First-principles data

Within r2SCAN meta-GGA, orthorhombic UTiNb2O10 (space group Fddd, No. 70) is found to have a vibrational entropy S_vib at T = 50 K of 24 J/(mol K), a vibrational entropy S_vib at T = 100 K of 80 J/(mol K), a vibrational entropy S_vib at T = 200 K of 197 J/(mol K), a vibrational entropy S_vib at T = 298 K of 293 J/(mol K), a vibrational entropy S_vib at T = 600 K of 500 J/(mol K) and a vibrational entropy S_vib at T = 1000 K of 669 J/(mol K).
hexagonal WNiP (space group P-62m, No. 189) (-3.6% [0001] uniaxial strain, lateral dimensions fixed) was studied in PBEsol+DMFT, where its γel equals 5.424 mJ/(mol K²).
glassy Si0.63Zn0.37Ox was studied in r2SCAN+rVV10 (remark: a learned potential made the glass), where its lattice vibrational entropy at 300 K equals 2.07 k_B per atom and its ZPE equals 91.3 meV/atom.
In experiments on TaB2 (P6/mmm), the standard entropy is 44.4 J/(mol K) (298 K). Within r2SCAN, harmonic, AlB2-type TaB2 is found to have an upper edge divided by lower edge of the lowest-frequency gap in the r2SCAN phonon spectrum (set to 1 without a gap) of 2.43, an E_ZPE (r2SCAN) of 85.2 meV/atom, an entropy of lattice vibrations at 298 K at the r2SCAN level of 48.6 J/(mol K) and a r2SCAN harmonic volumetric specific heat at 298 K of 2.989 MJ/(m³·K).
AgAuZn (space group P63/mmc) was studied in r2SCAN meta-GGA, where its hull distance equals 0.0 meV/atom, its cohesive energy equals 2.76 eV per atom, its density of states at the Fermi energy equals 0.27 per eV per atom, its bare linear specific-heat coefficient γb equals 1.89 mJ/(mol K²), its calculated density equals 12.53 g/cm³ and its formation energy with SOC equals -0.171 eV per atom.
Within PBEsol+DMFT, LaRu2In2B (space group P4/mmm) is found to have a γel of 6.498 mJ/(mol K²).
Within r2SCAN meta-GGA, tetragonal CoIr2Ga3 (space group P4/mmm, No. 123) is found to have a hull distance of 53 meV/atom, a cohesive energy of 4.95 eV per atom, a density of states at the Fermi energy of 0.23 per eV per atom, a bare linear specific-heat coefficient γb of 3.30 mJ/(mol K²), a calculated density of 13.71 g/cm³ and a formation energy with SOC of -0.346 eV per atom.
BaCaSe2 (space group P4/mmm) was studied in r2SCAN meta-GGA, where its orientation-averaged linear thermal expansion coefficient αL(300 K) equals 17.94 ppm/K, its thermodynamic Grüneisen parameter γth at 300 K equals 1.872, its molar heat capacity at constant pressure and 300 K equals 100.08 J/(mol K) and its S_298.15 equals 171.48 J/(mol K).
Within PBEsol+DMFT, trigonal Mo2N (space group P-31m, No. 162) is found to have a γel of 5.628 mJ/(mol K²).
A (0001) film of Pt3Ag2 (about 12 Å thick, with Ni for the outermost Pt) was studied in PBEsol+DMFT, where its γel equals 157.70 mJ/(mol K²).
Within r2SCAN+rVV10, rhombohedral Rb3TlCe3Se8 (space group R-3m, No. 166) is found to have a hull distance of 72 meV/atom, a cohesive energy of 4.24 eV per atom, a density of states at the Fermi energy of 1.10 per eV per atom, a bare linear specific-heat coefficient γb of 38.8 mJ/(mol K²), a calculated density of 5.01 g/cm³ and a formation energy with SOC of -1.604 eV per atom.
amorphous Ga36In33Sn31 oxide was studied in r2SCAN+rVV10 (remark: a learned potential made the glass), where its lattice vibrational entropy at 300 K equals 2.45 k_B per atom and its ZPE equals 67.0 meV/atom.